Fe$_2$CrBr$_6$ in Pnnm, orthorhombic; r²SCAN+U+rVV10; conventional cell volume (Z = 2) 450.7 Å³; volume per atom 25.04 Å³
Mn4Ni3Pd in Im-3m; DFT (LDA); unit cell volume (Z = 2) 186.8 Å³
MgHf$_3$P$_4$ in Pm-3m, cubic; WC; unit cell volume (Z = 1) 142.2 Å³; volume per atom 17.77 Å³
ZnAu$_2$Al in P6$_3$/mmc, hexagonal; hybrid DFT (HSE06); volume of the conventional unit cell (Z = 2) 137.8 Å³; volume per atom 17.22 Å³
HfTiNb8 in Cmmm; SOGGA; unit-cell volume (20 atoms) 351.2 Å³
ZrTa$_{11}$Si$_{24}$ in C2, monoclinic; DFT (r2SCAN); cell volume V 1048 Å³; number of atoms in the cell 72; volume per atom 14.56 Å³
Ca2GaSn in Amm2; DFT-PBEsol; cell volume 220.9 Å³; number of atoms in the cell 8
HgAlSiSb3 in Pm; r²SCAN+rVV10; unit-cell volume 2003 Å³; number of atoms in the cell 72; volume per atom 27.82 Å³
EuAg in Pnma; DFT (r2SCAN); unit cell volume 230.6 Å³; number of atoms in the cell 8
YPd$_5$Te in P4/mmm, tetragonal; DFT (r2SCAN); volume of the conventional unit cell (Z = 1) 128.4 Å³; volume per atom 18.34 Å³
LiAuO$_2$ in Cmcm, orthorhombic; DFT-PBEsol; conventional cell volume (Z = 4) 199.3 Å³
CrTe$_3$ in P-1, triclinic; r²SCAN+D4; cell volume V (16 atoms) 464.0 Å³